Formula & Symmetry & Case & Functional & Result \\
\hline
AcC$_9$ & No. 164 & - & r2SCAN+D4 & shear modulus G 89 GPa; E 223 GPa \\
Ag$_2$Pd$_3$Sn & No. 12 & - & DFT-r2SCAN & mean atomic volume 16.5 Å3/atom \\
LaGaOSe$_2$ & No. 29 & (100) facet, outermost layer half a plane of La$_2$Se$_2$, subsurface Se & DFT-r2SCAN & azimuthally averaged tensile surface stress -0.4 N/m \\
WMo3S6Se2 & Imm2 & - & r2SCAN+D3(BJ) & orientationally averaged effective hole mass (harmonic average) 0.760 mₑ \\